DFT results

## BScN2 (P-3m1)
r²SCAN+rVV10 results
formation enthalpy: -0.96 eV per atom